DFT results

Compound, Symmetry, Functional, Unit-cell volume [Å³], Number of atoms in the cell
Sn2Ge5Si, P3m1, DFT-LDA, 193.7, 8